{"compound": "Cu2CdGeTe3S", "space_group": "Cm, No. 8", "method": "r2SCAN+rVV10", "me* (DOS) [m_e]": 0.23, "CB effective density of states at 300 K [per cm³]": 2.8e+18, "energy separation to the next conduction band [eV]": 1.36, "valence-band hole effective mass [m_e]": 0.37, "effective hole mass for density of states calculations [m_e]": 0.65, "valence-band effective DOS at 300 K [per cm³]": 1.3e+19}
{"compound": "yttrium copper antimonide Y3Cu3Sb4", "space_group": "I-43d, No. 220", "method": "r2SCAN meta-GGA", "me* (DOS) [m_e]": 0.43, "CB effective density of states at 300 K [per cm³]": 7.1e+18, "energy separation to the next conduction band [eV]": 0.00, "valence-band hole effective mass [m_e]": 0.88, "effective hole mass for density of states calculations [m_e]": 3.9, "valence-band effective DOS at 300 K [per cm³]": 1.9e+20}
{"compound": "Hf2FePtBi2 intermetallic", "space_group": "I-42d, No. 122", "method": "r2SCAN meta-GGA", "me* (DOS) [m_e]": 0.12, "CB effective density of states at 300 K [per cm³]": 1e+18, "energy separation to the next conduction band [eV]": 0.74, "valence-band hole effective mass [m_e]": 1.8, "effective hole mass for density of states calculations [m_e]": 5.1, "valence-band effective DOS at 300 K [per cm³]": 2.9e+20}
{"compound": "Sr3SbP", "space_group": "Pnma, No. 62", "method": "r2SCAN+rVV10", "me* (DOS) [m_e]": 0.26, "CB effective density of states at 300 K [per cm³]": 3.3e+18, "energy separation to the next conduction band [eV]": 0.15, "valence-band hole effective mass [m_e]": 1.3, "effective hole mass for density of states calculations [m_e]": 1.3, "valence-band effective DOS at 300 K [per cm³]": 3.7e+19}
{"compound": "ottemannite Sn2S3", "space_group": "Pnma, No. 62", "method": "r2SCAN+rVV10", "me* (DOS) [m_e]": 2.2, "CB effective density of states at 300 K [per cm³]": 8.4e+19, "energy separation to the next conduction band [eV]": 0.00, "valence-band hole effective mass [m_e]": 0.88, "effective hole mass for density of states calculations [m_e]": 1.5, "valence-band effective DOS at 300 K [per cm³]": 4.5e+19}
{"compound": "rubidium sodium cerium chloride Rb2NaCeCl6", "space_group": "Fm-3m, No. 225", "method": "r2SCAN+U", "me* (DOS) [m_e]": 20, "CB effective density of states at 300 K [per cm³]": 2.2e+21, "E(next same-spin CB) − E(lowest CB) [eV]": 0.00, "energy separation to the opposite-spin conduction band minimum [eV]": 0.85, "effective hole mass for density of states calculations [m_e]": 24, "valence-band effective DOS at 300 K [per cm³]": 3e+21}
{"compound": "MgB2S4", "space_group": "P21/c, No. 14", "method": "r2SCAN meta-GGA", "me* (DOS) [m_e]": 2.8, "CB effective density of states at 300 K [per cm³]": 1.2e+20, "energy separation to the next conduction band [eV]": 0.00, "valence-band hole effective mass [m_e]": 1.5, "effective hole mass for density of states calculations [m_e]": 2.7, "valence-band effective DOS at 300 K [per cm³]": 1.1e+20}
{"compound": "potassium lithium protactinium oxide KLi3Pa4O12", "space_group": "Im-3, No. 204", "method": "r2SCAN meta-GGA", "me* (DOS) [m_e]": 4.4, "CB effective density of states at 300 K [per cm³]": 2.3e+20, "energy separation to the next conduction band [eV]": 0.16, "valence-band hole effective mass [m_e]": 3.6, "effective hole mass for density of states calculations [m_e]": 11, "valence-band effective DOS at 300 K [per cm³]": 8.7e+20}
{"compound": "potassium calcium hydride KCaH3", "space_group": "Pnma, No. 62", "method": "r2SCAN meta-GGA", "me* (DOS) [m_e]": 0.68, "CB effective density of states at 300 K [per cm³]": 1.4e+19, "energy separation to the next conduction band [eV]": 0.00, "valence-band hole effective mass [m_e]": 20, "effective hole mass for density of states calculations [m_e]": 23, "valence-band effective DOS at 300 K [per cm³]": 2.8e+21}
{"compound": "C16H20Cl2CuN8O6", "space_group": "P-1, No. 2", "method": "r2SCAN+rVV10", "me* (DOS) [m_e]": 9.0, "CB effective density of states at 300 K [per cm³]": 6.7e+20, "E(next same-spin CB) − E(lowest CB) [eV]": 0.54, "energy separation to the opposite-spin conduction band minimum [eV]": 0.56, "effective hole mass for density of states calculations [m_e]": 16, "valence-band effective DOS at 300 K [per cm³]": 1.6e+21}
{"compound": "RuP3O9", "space_group": "P-1, No. 2", "method": "r2SCAN meta-GGA", "me* (DOS) [m_e]": 14, "CB effective density of states at 300 K [per cm³]": 1.3e+21, "E(next same-spin CB) − E(lowest CB) [eV]": 1.48, "energy separation to the opposite-spin conduction band minimum [eV]": 0.03, "valence-band hole effective mass [m_e]": 14, "effective hole mass for density of states calculations [m_e]": 8.7}
{"compound": "ZrSeS", "space_group": "P3m1, No. 156", "method": "r2SCAN+rVV10", "me* (DOS) [m_e]": 2.0, "CB effective density of states at 300 K [per cm³]": 7.4e+19, "energy separation to the next conduction band [eV]": 2.08, "valence-band hole effective mass [m_e]": 0.58, "effective hole mass for density of states calculations [m_e]": 1.6, "valence-band effective DOS at 300 K [per cm³]": 5.1e+19}